KLi$_2$FeO$_3$ [Cmcm] by r²SCAN -> unit cell volume (Z = 4) 334.9 Å³
CaAuSb [P6$_3$mc] by PET-MAD-S 1.6 (machine-learned potential) -> unit cell volume 151.6 Å³, number of atoms in the cell 6
Cs$_4$HfGeCl$_{12}$ [R$\bar{3}$m] by GGA-PBE -> unit cell volume (hexagonal axes, 54 atoms) 1797 Å³, volume per atom 33.28 Å³
MgZn4SSe4 [R3m] by r²SCAN -> unit cell volume (hexagonal axes, 30 atoms) 682.3 Å³
CePdP [P6$_3$/mmc] by PET-OMat-S (machine-learned potential) -> unit cell volume 120.7 Å³, number of atoms in the cell 6
rock salt barium oxide [Fm$\bar{3}$m] by rigid-ion Morse (force field) -> unit cell volume 166.5 Å³, number of formula units Z 4, volume per atom 20.81 Å³
Mg$_3$Fe$_4$Mo$_6$O$_{24}$ [P$\bar{1}$] by r2SCAN+U -> unit cell volume (Z = 1) 484.0 Å³, volume per atom 13.08 Å³
Cs$_2$AsP$_2$ [Fmmm] by r2SCAN+rVV10 -> unit cell volume (Z = 8) 1449 Å³
RbBO2 [R-3c] by PET-MAD (a learned potential that was trained on r2SCAN), at its own relaxed structure and not DFT's -> unit cell volume (hexagonal axes) 1158 Å³, number of formula units Z 18
Co2AlSi2 [P-3m1] by MACE-MPA-0 (machine-learned potential) -> unit cell volume (5 atoms) 62.06 Å³, volume per atom 12.41 Å³
NaLi$_2$Sb [Fm$\bar{3}$m] by HSE -> unit cell volume 313.3 Å³, number of formula units Z 4, volume per atom 19.58 Å³
Fe [Fm-3m] by MEAM (force field) -> unit cell volume (4 atoms) 47.09 Å³, volume per atom 11.77 Å³
C20H18 [C2] by r2SCAN+D3(BJ) -> unit cell volume 662.7 Å³, number of formula units Z 2, volume per atom 8.720 Å³
HfZr$_2$TaO$_8$ [C222] by MACE-MPA-0 (machine-learned potential) -> unit cell volume (24 atoms) 338.5 Å³
Fe$_7$Ni$_8$Ge$_8$ [F$\bar{4}$3m] by r²SCAN -> unit cell volume (92 atoms) 1331 Å³
CoPdSi$_2$ [P2$_1$] by DFT-LDA -> unit cell volume (Z = 2) 95.36 Å³, volume per atom 11.92 Å³
LiBaInSb$_2$ [I$\bar{4}$m2] by GGA-PBEsol -> unit cell volume 290.0 Å³, number of formula units Z 2
Ba2InSbS5 [Pnma] by r2SCAN+rVV10 -> unit cell volume 1005 Å³, number of formula units Z 4
Pt$_2$MnAl [P4/mmm] by r²SCAN -> unit cell volume (Z = 1) 58.04 Å³, volume per atom 14.51 Å³
népouite (nickel silicate hydroxide) [P31m] by r2SCAN+U+rVV10 -> unit cell volume 174.1 Å³, number of atoms in the cell 18
CuAlO2 [P4mm] by GGA-PBEsol -> unit cell volume 41.78 Å³, number of formula units Z 1
SnMoS4 [P-6m2] by PBE+D3(BJ) -> unit cell volume 116.7 Å³, number of formula units Z 1, volume per atom 19.44 Å³
LiAgSn$_2$Te$_2$F$_2$ [P$\bar{4}$m2] by r²SCAN -> unit cell volume (8 atoms) 172.2 Å³
Zr6CN4O [C2] by r²SCAN -> unit cell volume (24 atoms) 294.5 Å³
MnWB$_4$ [Immm] by OFR2 -> unit cell volume (12 atoms) 101.2 Å³, volume per atom 8.430 Å³
Co$_5$Al$_2$Ga$_4$ [Imm2] by MACE-MPA-0 (machine-learned potential) -> unit cell volume 277.4 Å³, number of atoms in the cell 22
TiSnTe$_2$Se$_2$ [C2] by DFT-LDA -> unit cell volume 361.4 Å³, number of atoms in the cell 12, volume per atom 30.12 Å³
TaGe [Fdd2] by MACE-MPA-0 (machine-learned potential) -> unit cell volume (Z = 8) 279.5 Å³, volume per atom 17.47 Å³
Ru3Co2NiAl6 [Cmmm] by PET-OMat-S (machine-learned potential) -> unit cell volume 305.8 Å³, number of formula units Z 2, volume per atom 12.74 Å³
KTlSr$_2$Br$_6$ [R3] by DFT-LDA -> unit cell volume (hexagonal axes, 30 atoms) 1064 Å³
PbZnS$_2$ [P$\bar{4}$m2] by GGA-PBEsol -> unit cell volume 103.4 Å³, number of formula units Z 1
Hf$_2$SiAs$_3$ [P$\bar{4}$m2] by r²SCAN -> unit cell volume (6 atoms) 108.7 Å³